First-principles data

| formula | symmetry | system | functional | r²SCAN adsorption energy of OH [eV] |
|---|---|---|---|---|
| Ti7NbN8 (1 0 0) | Fm-3m | slab: large | r2SCAN meta-GGA | -1.27 |